La8 Mg1 N5 in C2/m
functional: r2SCAN
remark: metallic, and in good metals electrons carry most of the heat
minimum lattice thermal conductivity: 0.56 W/(m K)